DFT results

With HSE06, we obtain for MnLuRbTe3 (space group Cmcm) a computed bandgap of 2.22 eV. Calculations on BiCdSb (space group C2) with r2SCAN+rVV10 yield a stiffness coefficient c11 of 56.3 GPa, a stiffness coefficient c12 of 32.2 GPa, a stiffness coefficient c13 of 20.8 GPa, a stiffness coefficient c22 of 78.6 GPa, a stiffness coefficient c23 of 12.4 GPa and a stiffness coefficient c33 of 67.5 GPa. Calculations on PbMgF4 (space group Cmcm) (on the lattice of BaMgF4) with vdW-DF2 yield a computed direct gap Eg,dir of 4.836 eV. With r²SCAN, we obtain for Ag2Ca (space group Fd-3m) an interband ε2 at 0.5 eV of 150, an interband ε2 at 0.75 eV of 42, an interband ε2 at 1 eV of 13, an interband ε2 at 1.25 eV of 6.6, an interband ε2 at 1.5 eV of 5.0 and an interband ε2 at 2 eV of 3.2.